Calculated properties

Q: What does GFN1-xTB (tight binding) give for 2H-NbSe2?
A: The unit cell volume is 106.5 Å³ and the number of formula units Z is 2.

Task: estimate the PET-OMat-S (machine-learned potential) result for Ru6Rh4CuNi in P3m1, #156.
Answer: unit cell volume 162.9 Å³ and number of atoms in the cell 12

Task: estimate the r²SCAN+U result for CsCaMoF5 in Pmmm, #47.
Answer: unit cell volume 172.3 Å³ and number of formula units Z 1

Task: estimate the DFT (PBE) result for Ga4Al2AsN3P2 in C2, #5.
Answer: unit cell volume (Z = 2) 378.2 Å³

Q: What does r²SCAN+U give for HgFe2O4 in Fd-3m, #227?
A: The unit cell volume (Z = 8) is 683.8 Å³ and the volume per atom is 12.21 Å³.

Q: What does DFT (PBEsol) give for Al3PAsSb in Cm, #8?
A: The unit cell volume is 287.5 Å³ and the number of atoms in the cell is 12.

Task: estimate the GFN1-xTB (tight binding) result for WMoS2Se2 in P3m1.
Answer: unit cell volume 108.6 Å³ and number of formula units Z 1

Task: estimate the DFT (r2SCAN) result for cubic BaTiO3 in Pm-3m.
Answer: unit cell volume 63.70 Å³, number of atoms in the cell 5 and volume per atom 12.74 Å³

Q: What does PET-OMAD-S (machine-learned potential) give for ordered AlP0.5As0.5 in R3m, #160?
A: The unit cell volume (hexagonal axes) is 259.6 Å³ and the number of atoms in the cell is 12.

Q: What does DFT (LDA) give for AgZnScSe3 in Cm, #8?
A: The unit cell volume is 294.4 Å³ and the number of formula units Z is 2.

Q: What does EAM (force field) give for CoNi2Al3 in P4/mmm?
A: The unit cell volume is 137.9 Å³, the number of atoms in the cell is 12 and the volume per atom is 11.49 Å³.

Q: What does DFT (r2SCAN) give for KBeAsO4 in P63?
A: The unit cell volume (Z = 2) is 187.6 Å³.

Q: What does DFT (r2SCAN) give for CaPd2As2 in I4/mmm, #139?
A: The unit cell volume (Z = 2) is 189.6 Å³.

Q: What does DFT (r2SCAN) give for Ti2RuSi in Cmc2_1, #36?
A: The unit cell volume (Z = 4) is 235.0 Å³.

Task: estimate the DFT (r2SCAN) result for RaRhCuH6 in Pmmn, #59.
Answer: unit cell volume (Z = 2) 211.0 Å³

Q: What does DFT (PBE) give for Cd2SeTe in R-3m, #166?
A: The unit cell volume (hexagonal axes) is 318.3 Å³ and the number of formula units Z is 3.